First-principles data

| formula | symmetry | system | method | remark | result |
|---|---|---|---|---|---|
| La3Pt8Ag | R3m | - | r2SCAN meta-GGA | - | electric field gradient Vzz at Ag -1.52 ×10²¹ V/m²; EFG asymmetry parameter η at the Ag site 0.00 |
| Fe6RhSi | P4/mmm | - | r2SCAN meta-GGA | - | μ0M 2.05 T; spin polarization of the density of states at the Fermi level -49 % |
| Ir8Zn | I4/mmm | - | r2SCAN meta-GGA | - | NN Ir–Ir separation 2.65 Å; NN Ir–Zn separation 2.71 Å |
| C6H4Cl3CsN2O3(110) slab | P21/m | a half-occupied layer of H termination above 2 H, N, O, a half-occupied layer of H and OCl, from the bulk band edges | r²SCAN+rVV10 | - | surface ionization energy 5.29 eV |
| Cl5Tl3Zn | I4/mcm | - | r²SCAN+rVV10 | - | NN Zn–Cl separation 2.26 Å; NN Tl–Cl separation 3.12 Å |
| AuCaPdY | Amm2 | - | r2SCAN meta-GGA | - | C44 23.0 GPa; C55 33.3 GPa; C66 31.8 GPa |
| cubic rubidium hexaiodostannate | - | hole carriers | r²SCAN+SOC | The undoped crystal's own electrons and holes change the coefficient by 10 μV/K or more up to 10¹⁹ per cm³ at 300 K, up to 10²⁰ at 600 K and up to 10²⁰ at 900 K, and the second set's often at heavier doping and lower temperature too. Those values, of which some even have their sign reversed, hang on the gap, and on giving electrons and holes the same relaxation time. r2SCAN usually makes a gap too narrow. HSE06 gives these bands a gap of 0.56 eV | thermopower S with 1e+18 carriers/cm³ at 900 K -70 uV/K; thermopower S with 1e+19 carriers/cm³ at 900 K -47 uV/K; thermopower S with 1e+20 carriers/cm³ at 900 K 163 uV/K; thermopower S with 1e+21 carriers/cm³ at 900 K 139 uV/K |
| CaTa2O6 | Pnma | - | r2SCAN meta-GGA | - | specific heat capacity at room temperature 0.347 J g⁻¹ K⁻¹ |
| K3La2SmS6 | C2/m | - | r²SCAN+rVV10 | 4f levels left out | hull distance 2 meV per atom; crystal density 3.65 g cm⁻³ |
| Fe4SeTe3 | P1 | - | r²SCAN+rVV10 | - | shear modulus of elasticity 17.5 GPa; elastic modulus 41.9 GPa; transverse contraction ratio 0.20; crystal density 5.94 g cm⁻³; bulk modulus of elasticity 21.2 GPa; universal anisotropy factor AU 1.0 |
| F6KPu2 | I4/mmm | - | r2SCAN meta-GGA | - | magnetic moment per atom 0.00 μB/atom |
| xenon difluoride | I4/mmm | at 8 GPa | B1WC | - | computed direct gap Eg,dir 3.543 eV |
| Ba2Cu2HfSe5(10-1) slab | C2/m | - | r2SCAN meta-GGA | - | surface ionization energy 4.67 eV |
| PbxRh1−xSe (x = 0.733) | Fm-3m | randomly mixed alloy | r²SCAN+rVV10 | The cell didn't keep the structure that is given, since its atoms moved up to 1.4 Å from their sites and it was strained by 7%, so its values are those of a distorted form | heat of formation -0.45 eV/atom |
| K3VF6 | C2/m | - | r²SCAN+U | - | K 3p orbital occupancy per atom 6.0; mean energy of the filled potassium 3p states measured from the valence band edge -12.98 eV; V 3d orbital occupancy per atom 2.9; mean energy of the filled vanadium 3d states measured from the valence band edge -2.38 eV; F 2p orbital occupancy per atom 5.7; mean energy of the filled fluorine 2p states measured from the valence band edge -4.56 eV |
| CeP2Rb2S7 | C2 | - | r²SCAN+rVV10 | - | S 3p orbital occupancy per atom 4.7; mean energy of the filled sulfur 3p states measured from the valence band edge -3.19 eV |
| Fe3H22Mg4Yb4 | P-43m | hole carriers | HSE06+SOC | The holes are so heavy that they may hop rather than move in bands, which the calculation assumes | thermopower S with 1e+19 carriers/cm³ at 600 K 828 uV/K; thermopower S with 1e+20 carriers/cm³ at 600 K 630 uV/K; thermopower S with 1e+21 carriers/cm³ at 600 K 432 uV/K |
| Ge2LaMgZn2 | P-3m1 | - | r2SCAN meta-GGA | - | electric field gradient Vzz at La -1.18 ×10²¹ V/m²; EFG asymmetry parameter η at the La site 0.00; magnitude of CQ(La) 5.87 MHz; highest zero-field quadrupole resonance frequency of the La nuclei 1.26 MHz; electric field gradient Vzz at Mg -0.35 ×10²¹ V/m²; EFG asymmetry parameter η at the Mg site 0.00 |
| AgBrCl3Tl2 | Amm2 | - | r²SCAN+rVV10 shifted to the HSE06 gap | - | computed absorption threshold measured from the band-gap energy 0.22 eV; direct absorption edge (α = 10 μm⁻¹) 1.19 eV; absorption coefficient at 589 nm from direct transitions 1.1 per μm; theoretical maximum power conversion efficiency of a 0.5 μm thick solar cell from direct absorption 22.8 % |
| Y2CoSi2 | C2/m | - | r2SCAN meta-GGA | - | mean Bader charge on yttrium atoms 1.55 e; mean Bader charge on cobalt atoms -0.69 e; mean Bader charge on silicon atoms -1.20 e |
| AlPt4Si3Y2 | P-4m2 | - | r2SCAN meta-GGA | - | ε2 at 0.5 eV excluding the intraband (Drude) term 64; ε2 at 0.75 eV excluding the intraband (Drude) term 31; ε2 at 1 eV excluding the intraband (Drude) term 23; ε2 at 1.25 eV excluding the intraband (Drude) term 22; ε2 at 1.5 eV excluding the intraband (Drude) term 16; ε2 at 2 eV excluding the intraband (Drude) term 10 |
| InNi4O8(01-12) slab | R-3m | - | r2SCAN meta-GGA | - | E_surf 0.89 J/m2 |
| CuSi15N32 | R-3 | - | r2SCAN meta-GGA | - | cell volume per atom 7.4 Å^3/atom |
| CoMnSb2O6 | C2/c | - | r²SCAN+U | - | incompressibility 83 GPa |